DFT results

We ran PBE+D3(BJ) on Sn₃SSe₅ (P3m1, trigonal) and found that its unit cell volume (Z = 1) is 224.5 Å³. When PbZrO₃ (lead zirconate) (P4mm, tetragonal) is calculated with MACE-MPA-0 (machine-learned potential), the conventional cell volume is 75.96 Å³ and the number of formula units Z is 1.